{"compound": "RhMnHf2", "space_group": "#225", "method": "r2SCAN meta-GGA", "states at the Fermi level per eV per atom of its element (Hf 5d)": 0.17, "states at the Fermi level per eV per atom of its element (Mn 3d)": 0.21, "states at the Fermi level per eV per atom of its element (Rh 4d)": 0.29}